crystal, symmetry, method, remark, ΔHf [eV per atom], experiment
TaTiW2, Fm-3m, DFT (r2SCAN), -, 0.01, -
Ca10As2S7, P21/c, r²SCANh, -, -2.18, -
BaSc2(SeO3)4, P-1, DFT (r2SCAN), -, -1.99, -
Rb2OsO3, P6_3/m, r²SCAN+rVV10, -, -1.42, -
ScMo2, P4/nmm, DFT (r2SCAN), -, 0.02, -
indium(I) bromide, Cmcm, LAK, -, -0.93, formation enthalpy -175.3 kJ/mol (298 K)
CaRh4Sn6, I-42m, DFT (r2SCAN), -, -0.60, -
NiAlP, F-43m, r²SCAN+rVV10, -, -0.56, -
cobalt monoboride, Pnma, LAK, -, -0.07, -
Sr6Co2RuO12, C2/m, r²SCAN+U, -, -2.38, -
Cs2MgGeBr6, Fm-3m, r²SCAN+rVV10, -, -1.54, -
Cu2As2O2SSe, P4mm, HSE06+D3(BJ), doubtful: it includes the strain energy of another functional's geometry, -0.38, -
SnMg3SeTe3, Pmm2, optB88-vdW, -, -0.78, -
LaCu4In, Cmmm, DFT-PBEsol, -, -0.20, -
TaGe, P213, SevenNet-l3i5 (machine-learned potential), -, -0.26, -
Ag3PdBr8, R-3m, r²SCAN+rVV10, -, -0.32, -